Computed values

Crystal  Space group  Case  Method  Result
monoclinic ZnC4N2S4O8F12  P21/c, no. 14  -  r2SCAN+rVV10  molar heat capacity at constant volume at 50 K 127 J/(mol K); molar heat capacity at constant volume at 100 K 236 J/(mol K); molar heat capacity at constant volume at 200 K 381 J/(mol K); molar heat capacity at constant volume at 298 K 480 J/(mol K); molar heat capacity at constant volume at 600 K 645 J/(mol K); molar heat capacity at constant volume at 1000 K 719 J/(mol K)
hexagonal Sc2TiZn6  P6/mmm, no. 191  (10-10) surface plane, 19.2 Å thick film  PBEsol+DMFT  electronic specific heat coefficient 24.273 mJ/(mol K²)
orthorhombic BaRhSi3  Fmm2, no. 42  -  PBEsol+DMFT  electronic specific heat coefficient 4.060 mJ/(mol K²)
Mg2MnWO6  R3  -  harmonic phonons in HSE06 (as a correction to r2SCAN's, with PBEsol+U's Born charges)  heat capacity at 298 K in the harmonic approximation (HSE06) 187 J/(mol K); high-to-low edge ratio of the lowest-lying vibrational band gap with the HSE06 hybrid functional (1 for a gapless spectrum) 1.07; maximum HSE06 phonon frequency at Γ (no NAC) 819 cm^-1; minimum phonon frequency ω_min from the HSE06 hybrid functional (negative if imaginary, otherwise 0) 0 cm^-1; lowest HSE06 optical phonon frequency at Γ (negative if imaginary) 148 cm^-1; mean phonon wavenumber at the HSE06 level 376 cm^-1